First-principles data

CsPt2Te3 in R-3m, no. 166 | r2SCAN+rVV10 | cell volume V (hexagonal axes, 36 atoms): 1168 Å³ | volume per atom: 32.45 Å³
Mg2MoO5 in Cmcm, no. 63 | r2SCAN+D3(BJ)-ATM | cell volume V (Z = 4): 375.9 Å³
Nb2B in R3m | r2SCAN | volume of the unit cell (hexagonal axes, 18 atoms): 256.5 Å³
LiCd2GaS4 in I-42m, no. 121 | r2SCAN | cell volume: 363.3 Å³ | number of formula units Z: 2 | volume per atom: 22.71 Å³
CsPdSe in P21/c, no. 14 | r2SCAN | conventional cell volume: 377.6 Å³ | number of formula units Z: 4
ScInAl2N4 in Cm, no. 8 | PBEsol | volume of the unit cell: 162.7 Å³ | number of atoms in the cell: 16
CaPdRhP2 in I-4m2, no. 119 | r2SCAN | volume of the unit cell: 160.3 Å³ | number of atoms in the cell: 10
CaMg2Cu3 in P4/mmm | r2SCAN+SOC | unit cell volume: 104.6 Å³ | number of formula units Z: 1 | volume per atom: 17.44 Å³